Simulation summary

compound, space group, case, theory, frequency at which the normalised accumulated lattice thermal conductivity for 100 nm crystallites reaches 50% [1/cm], frequency at which the normalised accumulated lattice thermal conductivity for 100 nm crystallites reaches 90% [1/cm]
Cu2FeInS4, I-42m, 300 K, r²SCAN, 51, 99